Computed values

Compound	Symmetry	Method	Maximum e33 over all directions [C/m2]	Largest longitudinal piezoelectric charge coefficient [pC/N]	Largest piezoelectric shear constant d [pC/N]	Hydrostatic charge coefficient dh (absolute value) [pC/N]	max. longitudinal piezo voltage constant g [mV m/N]	Highest thickness coupling coefficient k_t² [%]
Ga2BaSiS6	P1	r²SCAN	0.60	13.6	23.8	6.4	125	4.0
VCr2AlO6	R3	r2SCAN+U and HSE06	0.32	1.1	2.2	1.5	10.6	0.2
Sn2Ba3	P43212	r²SCAN	0.00	0.0	8.5	0.0	0.0	0.0
Co5V4As5	I-4	r²SCAN	1.06	5.5	9.8	0.0	18.1	1.2
Lu2C3N6	R32	r²SCAN	0.03	1.0	2.3	0.0	23.0	0.0
alpha-HIO3	-	r2SCAN+rVV10 and r2SCAN	0.67	15.2	33.7	0.0	154	8.4
MnNa6Te4	P63mc	r2SCAN+rVV10 and HSE06	0.36	20.7	23.6	6.0	226	5.3
ordered Cd0.5Zn0.5Te	Cm	r2SCAN+rVV10 and r2SCAN	0.06	1.5	3.3	0.8	17.1	0.1
SnBaN2	I-42d	r²SCAN	0.97	23.6	105	0.0	112	4.2
MgCu2SiTe3S	Cm	r2SCAN+rVV10 and r2SCAN	0.17	2.9	5.9	1.1	31.0	0.3
WOBr4	I4	r2SCAN+rVV10 and r2SCAN	2.06	28.3	26.8	12.9	217	43.0
10H-SiC	P3m1	r²SCAN	0.07	0.1	0.1	0.1	1.5	0.0
KBe2BO3F2	R32	r²SCAN	0.02	0.2	1.5	0.0	3.4	0.0
ZnS	P3m1	r²SCAN	0.16	1.6	2.8	0.1	21.0	0.2
NaH6TeO6F	R3	r2SCAN+rVV10 and r2SCAN	0.71	7.2	6.4	8.7	115	8.8
Ta6Ca4O19	I23	r²SCAN	0.99	31.9	55.3	0.0	85.2	2.4
MgNa2SiO4	Pc	r²SCAN	0.83	11.0	17.4	1.7	170	9.5
NbCu3Te2Se2	Cmm2	r2SCAN+rVV10 and r2SCAN	0.17	3.2	5.7	1.8	43.1	0.6
CePdBi	F-43m	r2SCAN+rVV10 and HSE06	0.18	2.8	4.8	0.0	16.1	0.2
Li3AsO4	Pmn21	r²SCAN	0.71	7.6	9.8	0.6	126	6.9
Co2TaScSb2	Pmn21	r²SCAN	0.65	3.9	6.9	0.6	17.1	0.7
InCrBF6	P1	r2SCAN+U and HSE06	0.47	31.6	65.5	21.6	426	13.1
Nd2AlO3N	I4mm	r²SCAN	1.93	9.3	9.0	2.8	37.6	5.1